{"formula": "Cu2ScGaO4", "sg": "P-3m1", "xc": "r²SCAN+U", "modulus of rigidity (G) [GPa]": 51, "Young's modulus [GPa]": 139}
{"formula": "SrNiAuGa2", "sg": "P4/nmm", "xc": "DFT-r2SCAN", "modulus of rigidity (G) [GPa]": 23.6, "Young's modulus [GPa]": 64.4, "ν": 0.37, "density ρ [g/cc]": 8.19, "hydrostatic bulk modulus [GPa]": 79.6}
{"formula": "SrMg2Zn2In2", "sg": "R-3m", "xc": "DFT-r2SCAN", "modulus of rigidity (G) [GPa]": 33.1, "Young's modulus [GPa]": 79.5, "ν": 0.20, "density ρ [g/cc]": 4.87, "hydrostatic bulk modulus [GPa]": 43.1, "universal elastic anisotropy index": 0.29}
{"formula": "KNaNi2O4", "sg": "C2/m", "xc": "r²SCAN+U", "modulus of rigidity (G) [GPa]": 73, "Young's modulus [GPa]": 180}
{"formula": "La2MoO4(SeO3)2", "sg": "P-1", "xc": "DFT-r2SCAN", "modulus of rigidity (G) [GPa]": 32.4, "Young's modulus [GPa]": 83.1, "ν": 0.28, "density ρ [g/cc]": 5.01, "hydrostatic bulk modulus [GPa]": 62.2, "universal elastic anisotropy index": 0.55}
{"formula": "V2IrC", "sg": "P63/mmc", "xc": "DFT-r2SCAN", "modulus of rigidity (G) [GPa]": 160, "Young's modulus [GPa]": 405, "ν": 0.27, "density ρ [g/cc]": 11.2, "hydrostatic bulk modulus [GPa]": 292, "universal elastic anisotropy index": 0.07}
{"formula": "Ni3PtO", "sg": "Pm-3m", "xc": "DFT-r2SCAN", "modulus of rigidity (G) [GPa]": 73.9, "Young's modulus [GPa]": 193, "ν": 0.31, "density ρ [g/cc]": 11.4, "hydrostatic bulk modulus [GPa]": 168, "universal elastic anisotropy index": 0.15}
{"formula": "Ti3SnO8", "sg": "P2", "xc": "r²SCAN+U", "modulus of rigidity (G) [GPa]": 95, "Young's modulus [GPa]": 248}
{"formula": "W3B2", "sg": "C2/m", "xc": "DFT-r2SCAN", "modulus of rigidity (G) [GPa]": 163, "Young's modulus [GPa]": 420}
{"formula": "double perovskite Ba2ScNbO6", "xc": "r²SCAN+rVV10", "modulus of rigidity (G) [GPa]": 104, "Young's modulus [GPa]": 257}
{"formula": "Ca2Ir2O7", "sg": "Fd-3m", "xc": "DFT-r2SCAN", "modulus of rigidity (G) [GPa]": 89}
{"formula": "VCrNiPt", "sg": "Pmmm", "xc": "DFT-r2SCAN", "modulus of rigidity (G) [GPa]": 110, "Young's modulus [GPa]": 274, "ν": 0.25, "density ρ [g/cc]": 11.4, "hydrostatic bulk modulus [GPa]": 179, "universal elastic anisotropy index": 0.83}
{"formula": "Mg2Rh2Ga", "sg": "P4/mbm", "xc": "DFT-r2SCAN", "modulus of rigidity (G) [GPa]": 51.9, "Young's modulus [GPa]": 136, "ν": 0.31, "density ρ [g/cc]": 6.58, "hydrostatic bulk modulus [GPa]": 112, "universal elastic anisotropy index": 0.60}
{"formula": "Bi3SiS6", "sg": "Cmc21", "xc": "r²SCAN+rVV10", "modulus of rigidity (G) [GPa]": 7, "Young's modulus [GPa]": 20}
{"formula": "ZnInGeAs3", "sg": "C222", "xc": "DFT-r2SCAN", "modulus of rigidity (G) [GPa]": 37, "Young's modulus [GPa]": 92}
{"formula": "LaRuSiN", "sg": "P4/nmm", "xc": "DFT-r2SCAN", "modulus of rigidity (G) [GPa]": 36, "Young's modulus [GPa]": 93}
{"formula": "CaSi2O5", "sg": "Pbam", "xc": "DFT-r2SCAN", "modulus of rigidity (G) [GPa]": 126, "Young's modulus [GPa]": 314}
{"formula": "Ba2MgRuO6", "sg": "Fm-3m", "xc": "DFT-r2SCAN", "modulus of rigidity (G) [GPa]": 77.2, "Young's modulus [GPa]": 195, "ν": 0.26, "density ρ [g/cc]": 6.30, "hydrostatic bulk modulus [GPa]": 135, "universal elastic anisotropy index": 0.23}
{"formula": "Li6InN3", "sg": "C2/m", "xc": "DFT-r2SCAN", "modulus of rigidity (G) [GPa]": 57, "Young's modulus [GPa]": 138}
{"formula": "Na2BaCuV2O8", "sg": "C2/c", "xc": "DFT-r2SCAN", "modulus of rigidity (G) [GPa]": 33.8, "Young's modulus [GPa]": 87.8, "ν": 0.30, "density ρ [g/cc]": 4.24, "hydrostatic bulk modulus [GPa]": 72.0, "universal elastic anisotropy index": 0.40}
{"formula": "PrMn2Ge2", "sg": "I4/mmm", "xc": "DFT-r2SCAN", "modulus of rigidity (G) [GPa]": 56, "Young's modulus [GPa]": 137}
{"formula": "La2Au3", "sg": "Cmcm", "xc": "DFT-r2SCAN", "modulus of rigidity (G) [GPa]": 12.6, "Young's modulus [GPa]": 35.8, "ν": 0.42, "density ρ [g/cc]": 11.1, "hydrostatic bulk modulus [GPa]": 68.3, "universal elastic anisotropy index": 2.6}
{"formula": "Y8C3Se3S", "sg": "R-3m", "xc": "DFT-r2SCAN", "modulus of rigidity (G) [GPa]": 64.3, "Young's modulus [GPa]": 156, "ν": 0.22, "density ρ [g/cc]": 5.25, "hydrostatic bulk modulus [GPa]": 91.6, "universal elastic anisotropy index": 0.20}
{"formula": "FGaT", "sg": "P63/mmc", "xc": "DFT-r2SCAN", "modulus of rigidity (G) [GPa]": 17, "Young's modulus [GPa]": 44}